Q: What does DFT-r2SCAN give for Mn2Ir6B (Fm-3m)?
A: The CIELAB lightness L* is 80, the a* is 2, the CIE 1976 b* coordinate is -1 and the chroma (C*ab) is 2.

Q: What does DFT-r2SCAN give for BaVS3 (Cmc21) (remark: elastically unstable)?
A: The elastic stiffness C11 is 78.6 GPa, the elastic stiffness C12 is 25.0 GPa, the elastic stiffness C13 is 7.4 GPa, the elastic stiffness C22 is 44.2 GPa, the elastic stiffness C23 is 7.5 GPa and the elastic stiffness C33 is 80.1 GPa.

Q: What does DFT-r2SCAN give for the (010) surface of Ca3Zn2Sn3 (Cmcm)?
A: The surface energy σ is 0.52 J m⁻².

Task: estimate the HSEsol result for the (10-10) surface plane of trigonal Cd1 Co2 F6 (P-31m) (4.5 Å film).
Answer: magnetization M 0.67 μB/atom

Q: What does r2SCAN+U give for monoclinic La1 O4 V1 (P21/c)?
A: The magnetization M is 0.00 μB/atom.

Task: estimate the r2SCAN+U result for triclinic Br2 Ni5 O12 Se4 (P-1).
Answer: elastic stiffness C11 173 GPa, elastic stiffness C12 33.8 GPa, elastic stiffness C13 39.4 GPa, elastic stiffness C22 91.7 GPa, elastic stiffness C23 33.6 GPa and elastic stiffness C33 75.7 GPa

Q: What does DFT-r2SCAN give for monoclinic Ca3 Li1 O12 Ta1 Zr3 (P21)?
A: The compression modulus is 151 GPa.

Task: estimate the r2SCAN+U result for ZnCo3F8 (C222) (at 300 K).
Answer: κL along a in a single 100 nm grain 3.4 W/m-K, grain-interior phonon thermal conductivity parallel to b at 100 nm grain size 3.6 W/m-K and lattice thermal conductivity along the c axis within a single 100 nm grain 2.9 W/m-K

Q: What does DFT-r2SCAN give for Co20Al3B6 (Fm-3m) (at 300 K)?
A: The 50% thermal conductivity accumulation frequency at 100 nm grain size is 96 cm⁻¹ and the 90% thermal conductivity accumulation frequency at 100 nm grain size is 195 cm⁻¹.

Task: estimate the DFT-r2SCAN result for hexagonal Eu1 Ga1 Sn1 (P63/mmc).
Answer: Drude plasma energy ħΩ_p 1.31 eV, rms electron group velocity at EF 2.85 ×10⁵ m/s, ρ0 × λ 86.8 ×10⁻¹⁶ Ω m², smallest intraband plasma frequency 1.24 eV, max. plasma freq. 1.35 eV and product of resistivity and electron mean free path along the most favourable axis 82.7 ×10⁻¹⁶ Ω m²

Task: estimate the DFT-r2SCAN result for InGaN2 (I-42d) (+0.5% biaxial strain in the (001) plane).
Answer: strain component in the direction normal to (001) -0.634 %

Q: What does DFT-r2SCAN give for cubic Ba2 Bi1 Ir1 O6 (Fm-3m)?
A: The mean Bader basin volume V_Bader of Ba is 23.4 Å³, the mean Bader basin volume V_Bader of Bi is 15.6 Å³, the mean Bader basin volume V_Bader of Ir is 11.1 Å³ and the mean Bader basin volume V_Bader of O is 13.3 Å³.

Q: What does r2SCAN + spin-orbit coupling give for hole transport in monoclinic Cu2 In2 Mg1 S5 (Cm) (remark: The undoped crystal's own electrons and holes change the coefficient by 10 μV/K or more up to 10¹⁹ per cm³ at 600 K and up to 10¹⁹ at 900 K, and the second set's often at heavier doping and lower temperature too. Those values, of which some even have their sign reversed, hang on the gap, and on giving electrons and holes the same relaxation time. r2SCAN usually makes a gap too narrow)?
A: The thermoelectric power at 300 K and a carrier density of 1e+18 cm⁻³ is 548 μV K⁻¹, the thermoelectric power at 300 K and a carrier density of 1e+19 cm⁻³ is 350 μV K⁻¹, the thermoelectric power at 300 K and a carrier density of 1e+20 cm⁻³ is 156 μV K⁻¹ and the thermoelectric power at 300 K and a carrier density of 1e+21 cm⁻³ is 34 μV K⁻¹.

Task: estimate the HSEsol result for hexagonal O1 Sc2 Zr1 (P63/mmc).
Answer: theoretical Eg 0.00 eV

Task: estimate the r2SCAN+U result for Cs2LiCeBr6 (Fm-3m).
Answer: conduction-band density-of-states effective mass 19 m₀, 300 K effective density of conduction-band states NC 2e+21 cm^-3, gap to the next-higher conduction band in the same spin channel 0.00 eV, exchange splitting between the conduction band minima of the two spin channels 0.89 eV, hole density-of-states effective mass 23 m₀ and effective density of states for holes at T = 300 K 2.7e+21 cm^-3

Task: estimate the DFT-r2SCAN result for tetragonal P1 Rh5 Zr1 (P4/mmm).
Answer: n(Zr 4d) per atom summed over filled states 2.9, barycentre of the filled part of the Zr 4d band referenced to the Fermi energy -2.73 eV, n(Rh 4d) per atom summed over filled states 8.2, barycentre of the filled part of the Rh 4d band referenced to the Fermi energy -2.62 eV, n(P 3p) per atom summed over filled states 3.4 and barycentre of the filled part of the P 3p band referenced to the Fermi energy -5.36 eV

Q: What does DFT-r2SCAN give for Sc2GaSn3 (I41/amd)?
A: The formation energy per atom is -0.48 eV atom⁻¹.

Task: estimate the DFT-r2SCAN result for orthorhombic Bi1 In3 Ti12 (Pmmm).
Answer: g(EF) 0.79 per eV per atom

Q: What does r2SCAN with HSE06 band edges give for F on O's site in Y3Ga5O12 (Ia-3d) (in the growth that favours it most)?
A: The formation energy E_f of the defect with charge +1 for a Fermi level at the top of the valence band is -2.84 eV and the formation energy E_f of the defect with charge -1 for a Fermi level at the top of the valence band is 7.44 eV.

Q: What does DFT-r2SCAN give for In2Al3As2Sb3 (R3m)?
A: The atomic volume is 29.0 Å3/atom.

Task: estimate the PBEsol+DMFT at 600 K with a fixed double counting result for cubic Li1 Rh4 Sb3 Te1 V3 (P-43m) (double counting: fixed, bands: pbesol, kelvin: 600).
Answer: relative DMFT spectral weight of the magnetic ions at the poorer gap edge (taken as 0 for no gap or a gap set by a wide band) 0.00 %

Q: What does r2SCAN shifted to the HSE06 gap give for BiScTeO6 (P-31c)?
A: The E_onset (direct absorption, α = 1/μm) is 3.69 eV, the theoretical absorption onset relative to the band gap is 0.22 eV, the E_onset (direct absorption, α = 10/μm) is 4.30 eV, the absorption coefficient at 589 nm from direct transitions is 0.00 per μm and the η_max of an ideal 0.5 μm thick solar cell (direct transitions only) is 0.8 %.

Task: estimate the MACE-MPA-0 (machine-learned potential) result for trigonal Cu3 In2 Mg1 (P-3m1).
Answer: stiffness matrix element C44 13.11 GPa, Voigt-Reuss-Hill Poisson ratio ν_VRH 0.419, longitudinal acoustic velocity (polycrystalline average) 3.532 km s⁻¹, aggregate shear-wave velocity VS 1.320 km s⁻¹ and elastic Debye temperature θD 174.7 K

Q: What does DFT-r2SCAN give for a pair made of zirconium on the indium site and magnesium on the indium site in cubic In2O3?
A: The (0/+1) CTL above the VBM is -0.06 eV.